Computed values

Compound	Space group	Case	observed	Functional	Computed band gap [eV]
Na4O7P2	#19	-	-	HSE06	6.3
Al4Ga2LuP7	#44	-	-	HSE06	1.8
Cl4F4KRb3	#38	shear strain of +1.8% between the [001] and [100] directions	-	rev-vdW-DF2	3.1
O8Si3Ti	#81	in the unit cell of GeSi3O8	-	LAK	5.4
CuS5Sb2Sc	#36	-	-	HSE06	1.6
Ca2Na2O6Os	#12	-	-	r2SCAN	0.4
Hg2Mg2Se3Te	#156	-	-	N12-SX	0.8
Sc6As2S	P-62m	-	-	r2SCAN+rVV10	0.0
Ti2Co3NiAl10	Amm2	+1.6% uniaxial strain along [010]	-	HSE06	0.0
I4MgMn	#12	-	-	HSE06	3.6
FeNi3Pt	#44	-	-	r2SCAN	0.0
Li3NaNp2Se6	#12	-	-	r2SCAN	0.8
FeMnScSi2	#119	-	-	HSE06	0.0
Y2Sc2BiTe3	Cmmm	-	-	HSEsol+SOC	0.0
As4CdGa2Ge	#121	-	-	r2SCAN	0.4
InMgPt2	#63	-	-	PBEsol	0.0
Al2Ga2InSb5	#44	-	-	r2SCANh	1.2
cadmium monoxide (CdO)	#216	pressurized to 6 GPa	CdO (Fm-3m) at ambient pressure: optical gap 2.1 eV (mostly optical gaps, may exceed electronic gap)	PBEsol	0.0
C14H8CuF4O5	#2	-	-	HSE06	3.5
FeGdO3Rb	#11	-	-	HSE06	2.5
Ba2O8Se3	#2	-	-	r2SCAN	3.8
W2Ti2CuAl3	P4mm	-	-	r2SCAN	0.0
AgBi2O8Pu	#12	-	-	HSE06	0.5
MgSnZr2	#139	(100) surface, 4.3 Å slab	-	HSE06	0.0